DFT results

## glassy germanium-silicon-arsenic-tellurium (12 at.% Ge, 26 at.% Si, 14 at.% As and 48 at.% Te)
r²SCAN+rVV10 results
remark: a learned potential made the glass; this method failed its lab check; its conductivities tend to be low
AF thermal conductivity at 100 K: 0.120 W/m-K
AF thermal conductivity at 150 K: 0.126 W/m-K
AF thermal conductivity at 200 K: 0.129 W/m-K
AF thermal conductivity at 250 K: 0.130 W/m-K
AF thermal conductivity at 400 K: 0.132 W/m-K
AF thermal conductivity at 500 K: 0.133 W/m-K

## glassy (Hf₀.₇₆Ge₀.₂₄)O₂
r²SCAN+rVV10 results
remark: a learned potential made the glass; this method failed its lab check; its conductivities tend to be low
AF thermal conductivity at 600 K: 0.862 W/m-K

## glassy Si-Al-Li-O (cation ratio Si:Al:Li = 62:26:12)
r²SCAN+rVV10 results
remark: a learned potential made the glass; this method failed its lab check; its conductivities tend to be low
AF thermal conductivity at 100 K: 0.484 W/m-K
AF thermal conductivity at 150 K: 0.688 W/m-K
AF thermal conductivity at 200 K: 0.833 W/m-K
AF thermal conductivity at 250 K: 0.939 W/m-K
AF thermal conductivity at 400 K: 1.12 W/m-K
AF thermal conductivity at 500 K: 1.19 W/m-K

## amorphous In14As5Se72Te9
r²SCAN+rVV10 results
remark: a learned potential made the glass; this method failed its lab check; its conductivities tend to be low
AF thermal conductivity at 100 K: 0.143 W/m-K
AF thermal conductivity at 150 K: 0.150 W/m-K
AF thermal conductivity at 200 K: 0.153 W/m-K
AF thermal conductivity at 250 K: 0.155 W/m-K
AF thermal conductivity at 400 K: 0.156 W/m-K
AF thermal conductivity at 500 K: 0.157 W/m-K

## glassy arsenic-antimony-selenium (39 at.% As, 24 at.% Sb and 37 at.% Se)
r²SCAN+rVV10 results
remark: a learned potential made the glass; this method failed its lab check; its conductivities tend to be low
AF thermal conductivity at 100 K: 0.145 W/m-K
AF thermal conductivity at 150 K: 0.153 W/m-K
AF thermal conductivity at 200 K: 0.157 W/m-K
AF thermal conductivity at 250 K: 0.159 W/m-K
AF thermal conductivity at 400 K: 0.161 W/m-K
AF thermal conductivity at 500 K: 0.161 W/m-K

## an amorphous solid of 30.0% Si, 70.0% Te by atoms
r²SCAN+rVV10 results
remark: a learned potential made the glass; this method failed its lab check; its conductivities tend to be low
AF thermal conductivity at 100 K: 0.0993 W/m-K
AF thermal conductivity at 150 K: 0.105 W/m-K
AF thermal conductivity at 200 K: 0.108 W/m-K
AF thermal conductivity at 250 K: 0.110 W/m-K
AF thermal conductivity at 400 K: 0.112 W/m-K
AF thermal conductivity at 500 K: 0.113 W/m-K

## amorphous H40Si37B18C5 at 2.195 g/cm³
r²SCAN+rVV10 results
remark: a learned potential made the glass; the alloy has partly unmixed; this method failed its lab check; its conductivities tend to be low
AF thermal conductivity at 600 K: 0.682 W/m-K

## glassy In-Ga-Sn-Zn-O (cation ratio In:Ga:Sn:Zn = 72:12:9:7)
r²SCAN+rVV10 results
remark: a learned potential made the glass; this method failed its lab check; its conductivities tend to be low
AF thermal conductivity at 600 K: 0.864 W/m-K

## glassy germanium-tellurium-selenium (34 at.% Ge, 40 at.% Te and 26 at.% Se)
r²SCAN+rVV10 results
remark: a learned potential made the glass; this method failed its lab check; its conductivities tend to be low
AF thermal conductivity at 600 K: 0.136 W/m-K

## amorphous Sb27In9Se54S10
r²SCAN+rVV10 results
remark: a learned potential made the glass; this method failed its lab check; its conductivities tend to be low
AF thermal conductivity at 600 K: 0.174 W/m-K

## glassy Si-Al-Mg-O (cation ratio Si:Al:Mg = 56:36:8)
r²SCAN+rVV10 results
remark: a learned potential made the glass; this method failed its lab check; its conductivities tend to be low
AF thermal conductivity at 100 K: 0.471 W/m-K
AF thermal conductivity at 150 K: 0.679 W/m-K
AF thermal conductivity at 200 K: 0.827 W/m-K
AF thermal conductivity at 250 K: 0.934 W/m-K
AF thermal conductivity at 400 K: 1.12 W/m-K
AF thermal conductivity at 500 K: 1.19 W/m-K

## glassy Ta-Si-Al-O (cation ratio Ta:Si:Al = 69:23:8)
r²SCAN+rVV10 results
remark: a learned potential made the glass; this method failed its lab check; its conductivities tend to be low
AF thermal conductivity at 600 K: 0.730 W/m-K

## amorphous As28Ge8Te40Se24
r²SCAN+rVV10 results
remark: a learned potential made the glass; this method failed its lab check; its conductivities tend to be low
AF thermal conductivity at 100 K: 0.121 W/m-K
AF thermal conductivity at 150 K: 0.125 W/m-K
AF thermal conductivity at 200 K: 0.127 W/m-K
AF thermal conductivity at 250 K: 0.128 W/m-K
AF thermal conductivity at 400 K: 0.129 W/m-K
AF thermal conductivity at 500 K: 0.130 W/m-K

## glassy (Hf₀.₇₅Si₀.₂₅)O₂
r²SCAN+rVV10 results
remark: a learned potential made the glass; this method failed its lab check; its conductivities tend to be low
AF thermal conductivity at 600 K: 0.835 W/m-K

## glassy arsenic-selenium (49 at.% As and 51 at.% Se)
r²SCAN+rVV10 results
remark: a learned potential made the glass; this method failed its lab check; its conductivities tend to be low
AF thermal conductivity at 600 K: 0.155 W/m-K

## amorphous Si76N24 at 2.463 g/cm³
r²SCAN+rVV10 results
remark: a learned potential made the glass; this method failed its lab check; its conductivities tend to be low
AF thermal conductivity at 100 K: 0.433 W/m-K
AF thermal conductivity at 150 K: 0.603 W/m-K
AF thermal conductivity at 200 K: 0.707 W/m-K
AF thermal conductivity at 250 K: 0.772 W/m-K
AF thermal conductivity at 400 K: 0.863 W/m-K
AF thermal conductivity at 500 K: 0.889 W/m-K

## glassy Si-Mg-O (cation ratio Si:Mg = 57:43)
r²SCAN+rVV10 results
remark: a learned potential made the glass; this method failed its lab check; its conductivities tend to be low
AF thermal conductivity at 600 K: 1.24 W/m-K

## glassy Si₄₁.₈O₇.₆N₅₀.₇
r²SCAN+rVV10 results
remark: a learned potential made the glass; this method failed its lab check; its conductivities tend to be low
AF thermal conductivity at 600 K: 1.80 W/m-K

## glassy Si₂₆.₁Al₇.₆Zr₄.₂O₄₂.₉N₁₉.₃
r²SCAN+rVV10 results
remark: a learned potential made the glass; this method failed its lab check; its conductivities tend to be low
AF thermal conductivity at 100 K: 0.439 W/m-K
AF thermal conductivity at 150 K: 0.653 W/m-K
AF thermal conductivity at 200 K: 0.810 W/m-K
AF thermal conductivity at 250 K: 0.926 W/m-K
AF thermal conductivity at 400 K: 1.13 W/m-K
AF thermal conductivity at 500 K: 1.21 W/m-K

## amorphous Zn55Si30Ga15 oxide
r²SCAN+rVV10 results
remark: a learned potential made the glass; this method failed its lab check; its conductivities tend to be low
AF thermal conductivity at 100 K: 0.412 W/m-K
AF thermal conductivity at 150 K: 0.524 W/m-K
AF thermal conductivity at 200 K: 0.596 W/m-K
AF thermal conductivity at 250 K: 0.644 W/m-K
AF thermal conductivity at 400 K: 0.724 W/m-K
AF thermal conductivity at 500 K: 0.751 W/m-K

## glassy Al-Si-La-O (cation ratio Al:Si:La = 56:30:14)
r²SCAN+rVV10 results
remark: a learned potential made the glass; this method failed its lab check; its conductivities tend to be low
AF thermal conductivity at 100 K: 0.423 W/m-K
AF thermal conductivity at 150 K: 0.628 W/m-K
AF thermal conductivity at 200 K: 0.781 W/m-K
AF thermal conductivity at 250 K: 0.892 W/m-K
AF thermal conductivity at 400 K: 1.08 W/m-K
AF thermal conductivity at 500 K: 1.14 W/m-K

## glassy germanium-silicon-selenium (29 at.% Ge, 32 at.% Si and 39 at.% Se)
r²SCAN+rVV10 results
remark: a learned potential made the glass; this method failed its lab check; its conductivities tend to be low
AF thermal conductivity at 600 K: 0.235 W/m-K

## glassy Si-Al-Sr-O (cation ratio Si:Al:Sr = 42:34:24)
r²SCAN+rVV10 results
remark: a learned potential made the glass; this method failed its lab check; its conductivities tend to be low
AF thermal conductivity at 600 K: 0.893 W/m-K

## glassy Y-doped SiO₂ (15 cation % Y)
r²SCAN+rVV10 results
remark: a learned potential made the glass; this method failed its lab check; its conductivities tend to be low
AF thermal conductivity at 600 K: 1.01 W/m-K